First-principles data

Hf₃GeO₈ (I4̄2m) by r2SCAN meta-GGA → average electronic contribution to the dielectric constant 4.50, average static dielectric constant 21.8, mean polar phonon frequency 67 meV, mean phonon frequency 48 meV
MoCr2Si6 (C222) by r2SCAN meta-GGA → average electronic contribution to the dielectric constant 27.02